DFT results

1. Gd2SCl4 [C2/c]: r2SCAN rms displacement at 298 K (Cl, a) 0.126 Å, rms displacement at 298 K (Cl, b) 0.126 Å, rms displacement at 298 K (Cl, c) 0.117 Å